Crystal; Space group; Functional; Average atomic basin volume of magnesium from Bader analysis [Å^3]; Average atomic basin volume of zirconium from Bader analysis [Å^3]; Average atomic basin volume of rhodium from Bader analysis [Å^3]; Average atomic basin volume of zinc from Bader analysis [Å^3]
Mg1 Rh4 Zn2 Zr1; P4/mmm, no. 123; r²SCAN; 5.0; 11.9; 19.1; 11.8